NbFe4Ir (space group F-43m, #216) was studied in r2SCAN meta-GGA, where its unit cell volume equals 312.2 Å³ and its number of atoms in the cell equals 24.
HfV3 (space group P4/nmm, #129) was studied in HISS, where its unit cell volume equals 124.6 Å³ and its number of formula units Z equals 2.
Within DFT-LDA, GaAl6Sb3As4 (space group C2/m, #12) is found to have a unit cell volume (28 atoms) of 557.9 Å³.
Mn3Ta2O8 (space group I4_1/a, #88) was studied in r²SCAN+D4, where its volume of the conventional unit cell equals 1227 Å³ and its number of formula units Z equals 8.
MgHg2Te3 (space group P-3m1) was studied in r2SCAN meta-GGA, where its unit cell volume (6 atoms) equals 167.8 Å³ and its volume per atom equals 27.96 Å³.
NaTe3 (space group Cmcm, #63) was studied in r²SCAN+rVV10, where its unit-cell volume (Z = 4) equals 521.1 Å³.
Within HSE06 hybrid DFT, BaTi2Nb2O6 (space group I4/mmm, #139) is found to have a unit-cell volume (44 atoms) of 550.0 Å³.
La6Co2Pt (space group P-31m) was studied in DFT-LDA, where its unit cell volume equals 263.5 Å³ and its number of formula units Z equals 1.
Cs3SbO4 (space group Imm2, #44) was studied in SevenNet-l3i5+D3(BJ) (machine-learned potential), where its volume of the conventional unit cell equals 422.9 Å³, its number of atoms in the cell equals 16 and its volume per atom equals 26.43 Å³.
TiSn3S4Te4 (space group C2/m, #12) was studied in DFT (PBEsol), where its volume of the conventional unit cell equals 639.2 Å³ and its number of atoms in the cell equals 24.
PdIn (space group Pm-3m, #221) was studied in LAK, where its unit cell volume equals 37.51 Å³ and its number of atoms in the cell equals 2.
CuAg4Al8 (space group I4mm, #107) was studied in r²SCAN+rVV10, where its volume of the unit cell (Z = 2) equals 408.7 Å³.
Within r2SCAN meta-GGA, Li7Zn4InSi4S16 (space group P2, #3) is found to have a unit cell volume of 650.6 Å³, a number of atoms in the cell of 32 and a volume per atom of 20.33 Å³.
Within DFT (PBEsol), Be2CdZn2S5 (space group R3m, #160) is found to have a unit cell volume (hexagonal axes) of 543.5 Å³, a number of atoms in the cell of 30 and a volume per atom of 18.12 Å³.
Within DFT (PBEsol), CdAl4As4Se (space group Cm, #8) is found to have a volume of the unit cell (Z = 2) of 475.8 Å³.
Within r2SCAN meta-GGA, Y2CoNi5 (space group R3m, #160) is found to have a unit-cell volume (hexagonal axes) of 1023 Å³ and a number of formula units Z of 9.